a fit to the RPA's screening (on r²SCAN's bands) gives InSbO3 (R3m, No. 160) a screening parameter of 1.33 Å⁻¹.